Simulation summary

When CaAl₂S₄ in No. 66 is calculated with r²SCAN, the ε_∞ is 4.52, the ionic part of the relative permittivity is 5.27, the refractive index n is 2.13, the birefringence δ is 0.104, the sub-gap reflectivity R is 0.130 and the electronic part of the polarisability (α_el) is 19.9 Å³ per formula unit.
We ran r²SCAN+rVV10 on La₂YP₂ in No. 127 and found that its electric field gradient V_zz at La is -10.4 ×10²¹ V/m², its EFG asymmetry parameter η at the La site is 0.48, its absolute value of the nuclear quadrupole coupling constant of lanthanum is 51.8 MHz, its highest pure quadrupole resonance frequency of lanthanum is 10.8 MHz, its electric field gradient V_zz at Y is 0.50 ×10²¹ V/m² and its EFG asymmetry parameter η at the Y site is 0.00.
We ran r²SCAN on Tl₂BiU₃O₁₂ in No. 166 and found that its effective mass of electrons is 5.40 m0.
We ran r²SCAN+rVV10 on Bi₄Te₃S₃ in No. 160 and found that its modulus of rigidity is 19.7 GPa, its E-modulus is 49.1 GPa, its Poisson ratio (ν) is 0.25, its calculated density is 7.20 g/cm^3, its bulk modulus B is 29.3 GPa and its universal anisotropy factor A_U is 1.7.
When Li₂VF₅ in No. 15 is calculated with r²SCAN+U, the formation energy per atom is -3.20 eV/atom.
We ran r²SCAN+rVV10 on ZrO(CO₃) in No. 62 and found that its magnetization M is 0.00 μ_B/atom.
We ran r²SCAN+rVV10 on WMo₃Te₂Se₆ in No. 156 and found that its theoretical E_g^dir (with SOC) is 0.64 eV.
When germanium-antimony-selenium glass (21 at.% Ge, 6 at.% Sb and 73 at.% Se) is calculated with r²SCAN+rVV10 (remark: a learned potential made the glass), the phonon heat capacity C_v(100 K) in the harmonic approximation is 0.214 J/g·K, the phonon heat capacity C_v(150 K) in the harmonic approximation is 0.256 J/g·K, the phonon heat capacity C_v(200 K) in the harmonic approximation is 0.277 J/g·K, the phonon heat capacity C_v(250 K) in the harmonic approximation is 0.288 J/g·K, the phonon heat capacity C_v(300 K) in the harmonic approximation is 0.294 J/g·K and the phonon heat capacity C_v(400 K) in the harmonic approximation is 0.301 J/g·K.
We ran r²SCAN+rVV10 on Sr₇Bi₃N₂ in No. 65 and found that its maximum ρλ over the transport axes is 80.4 ×10⁻¹⁶ Ω m².
We ran r²SCAN on Sr2Cu3AgSn4 in P-4m2 and found that its perceptual lightness L* is 74, its a* value is 15, its yellowness (b*) is 9 and its C* (CIELAB color) is 18.
When La₆TeO₁₂ in No. 148 (T/K = 600) is calculated with r²SCAN, the lattice thermal conductivity is 2.4 W/(m·K), the lattice thermal conductivity κ_l in the absence of isotopic disorder is 2.4 W/(m·K), the κ_lat (grain size 100 nm) is 1.9 W/(m·K), the lattice heat diffusivity is 1.0 mm²/s, the isochoric heat capacity per unit volume is 2.43 MJ/(m³ K) and the heat-capacity-weighted mean anharmonic linewidth relative to frequency (%) is 4.5.
We ran r²SCAN on K₃Bi₂V₃O₁₂ in No. 15 and found that its stabilization energy due to electron self-trapping is 0.83 eV, its energy of the self-trapped electron level below the conduction band edge is 1.84 eV and its small electron polaron binding energy on a metal or metalloid site is 0.83 eV.
We ran r²SCAN on Na₂(OH)Cl in No. 11 and found that its effective mass of holes in the b direction is 1.5 m0 and its hole effective mass along the a axis is 26 m0.
We ran r²SCAN on a (101) slab of EuSi₂ in No. 141 (outermost layer Eu, subsurface Si) and found that its sphere-integrated magnetisation of the outermost europium atoms is 6.81 Bohr magnetons.
When Cs₂Sn₂ICl₅ in No. 38 is calculated with r²SCAN+rVV10, the calculated density is 3.69 g/cm^3, the energy above the lowest-energy combination of other phases is 30 meV atom⁻¹ and the atomisation energy per atom is 3.21 eV/atom.
We ran r²SCAN on MgZnSnO4 in Imma and found that its 1D u_rms(Mg) at 0 K is 0.049 Å, its 1D u_rms(Zn) at 0 K is 0.041 Å, its 1D u_rms(Sn) at 0 K is 0.030 Å and its 1D u_rms(O) at 0 K is 0.051 Å.
When a (11-20) slab of TaNb₂VN₄ in No. 156 (4.3 Å thick) is calculated with r²SCAN (remark: doubtful: the cells may be in different spin or electronic states, so their differences needn't come from the stated change), the N(E) within ~0.2 eV of E_F is 0.683 states/eV per atom.
We ran r²SCAN+rVV10 on CaTe₂F₁₀ in No. 15 and found that its hole density-of-states effective mass is 6.1 m0, its N_v at 300 K is 3.7e+20 cm^-3 and its energy separation between the two highest valence bands is 0.00 eV.
We ran r²SCAN+U on BaCr₂O₄ in No. 59 (T/K = 600) and found that its ω at 50% κ_ph accumulation (100 nm grains) is 175 1/cm and its ω at 90% κ_ph accumulation (100 nm grains) is 296 1/cm.
When magnesium in an interstitial position (Mgᵢ) in Sm₃Cu₃Sb₄ in No. 220 is calculated with a hydrogen-like model (on r²SCAN's band mass) (remark: a hydrogen-like estimate; 4f levels left out), the donor ionization energy ΔE_D from the conduction band edge is 0.00 eV and the depth of the deepest CTL from the closest band edge is 0.02 eV.
We ran r²SCAN on UO₂Cl₂ in No. 62 and found that its effective mass of electrons is 23.00 m0.
When a (10-10) slab of Bi₃ScO₆ in No. 148 (outermost layer Bi, subsurface Bi, O (out of 3 O), O, 2 O (out of 3 O) and BiO, from the bulk band edges) is calculated with HSE, the CBM depth below vacuum is 1.86 eV.
When YMnW₂O₈ in No. 1 is calculated with r²SCAN+U, the elastic stiffness constant C44 is 45.1 GPa, the elastic stiffness constant C55 is 41.2 GPa, the elastic stiffness constant C66 is 50.3 GPa, the elastic stiffness constant C14 is 12.0 GPa, the elastic stiffness constant C15 is -9.9 GPa and the elastic stiffness constant C16 is -20.3 GPa.
When an aluminum self-interstitial (Alᵢ) in MgAl₂S₄ in No. 166 (at the allowed chemical potentials that minimize its formation energy) is calculated with r²SCAN+rVV10 with HSE06 band edges (remark: further charges may be stable), the defect formation energy E^f for a mid-gap Fermi level is 1.22 eV.